[PBEsol] Ge₆MoV₂ [C222]: compression modulus = 160 GPa
[r2SCAN] La₂RhZn₂ [C2/m]: compression modulus = 57 GPa